## ScCo4Ga8 [I4/mmm]
r²SCAN results
nearest-neighbour Co–Ga distance: 2.46 Å
nearest-neighbour Sc–Ga distance: 2.79 Å

## CmPtP [P-6m2]
r²SCAN results
bandgap calculated with spin–orbit coupling (SOC): 0.00 eV

## Sb2O(SO4)(TeO3) [P-1], hole-type charge carriers
HSE06 + spin-orbit coupling results
thermopower S with 1e+18 carriers/cm³ at 300 K: 566 uV/K
thermopower S with 1e+19 carriers/cm³ at 300 K: 370 uV/K
thermopower S with 1e+20 carriers/cm³ at 300 K: 188 uV/K
thermopower S with 1e+21 carriers/cm³ at 300 K: 87 uV/K

## Sr2Ge2Si [I4122]
r²SCAN results
net magnetic moment μ: 0.00 μB/atom

## Li2SrPuO6 [R-3]
HSE06 results
theoretical electronic band gap: 2.47 eV

## Os3Pd4 [C2/m], on the lattice of Fe3Pd4
HSE12s results
density of electronic states g(E) within roughly 0.2 eV on either side of the Fermi level: 0.811 states/eV per atom

## ordered Ge0.3Si0.7 [Imm2]
PBEsol results
orientationally averaged effective hole mass (harmonic average): 0.184 m₀
Hill-averaged shear modulus GH: 58.50 GPa
Young's modulus (Voigt–Reuss–Hill average): 143.1 GPa
VRH Poisson's ratio: 0.223
Vickers hardness HV from an empirical formula: 8.833 GPa

## CsKCeF6 [P-31c]
HSE06 results
theoretical minimum direct energy gap: 5.53 eV
bandgap calculated with spin–orbit coupling (SOC): 5.31 eV
theoretical Eg^dir (with SOC): 5.31 eV

## ScSb [P6_3/mmc]
r2SCAN+rVV10 results
remark: metallic, and in good metals electrons carry most of the heat
electronic thermal conductivity at 300 K from the Wiedemann–Franz law (r2SCAN): 33 W/(m·K)
Pugh's ductility index (B/G): 1.64
longitudinal elastic wave velocity (vl): 4.94 km/s
shear wave velocity: 2.87 km/s
average elastic wave velocity vm: 3.18 km/s
Debye temperature θD: 321 K
theoretical minimum κL: 0.68 W/(m·K)

## CaMg9Au3 [C2/m]
r²SCAN results
Vzz at the Ca nucleus: -0.98 ×10²¹ V/m²
(Vxx − Vyy)/Vzz at the Ca site: 0.31
unsigned quadrupole coupling constant (QCC) of Ca: 0.967 MHz
highest Ca NQR frequency: 0.205 MHz

## Cr2CN [Pmm2]
r²SCAN results
modulus of rigidity: 273 GPa
elastic modulus: 644 GPa
Poisson's ratio σ: 0.18
mass density: 6.69 g/cc
bulk modulus of elasticity: 331 GPa
elastic anisotropy index Aᵁ: 0.12

## ordered Zr0.25Ti0.75Sb0.5P0.5 [P3m1]
r²SCAN results
optical absorption per unit volume of a small spherical particle in water between 400 and 700 nm: 12 μm²/μm³
optical absorption per unit volume of a small spherical particle in water between 700 and 1350 nm: 5.6 μm²/μm³